Simulation summary

crystal & space group & functional & interband imaginary permittivity ε″ at 3 eV & interband imaginary permittivity ε″ at 5 eV \\
\hline
Y-Al-Sn compound Y2Al3Sn & Pmm2 & r2SCAN meta-GGA & 15 & 7.6 \\